Calculated properties

Crystal	Space group	Method	Result
Cs<sub>3</sub>BS<sub>3</sub>	P6<sub>3</sub>/m	r2SCAN+D3(BJ)	unit-cell volume 707.7 Å³; number of atoms in the cell 14
Mg<sub>2</sub>NH	R-3m	DFT (PBEsol)	conventional cell volume (hexagonal axes, 12 atoms) 131.8 Å³; volume per atom 10.99 Å³
Hf<sub>2</sub>RhCu<sub>3</sub>	P4mm	r2SCAN meta-GGA	cell volume V 90.98 Å³; number of formula units Z 1
Cd<sub>2</sub>MgS<sub>2</sub>Te	Imm2	DFT (PBEsol)	conventional cell volume 323.4 Å³; number of formula units Z 2